r2SCAN's bands fitted to HSE06's (with spin-orbit coupling) predicts that tetragonal Zn2AuInSn2Te8 (space group #81) (temperature: 600, bands: hse06, carriers: electrons, doping: 19) has an E_g used (HSE06+SOC) of 0.83 eV. r2SCAN's bands fitted to HSE06's (with spin-orbit coupling) predicts that Li2SiS3 (space group Cmc21) has an E_g used (HSE06+SOC) of 4.15 eV.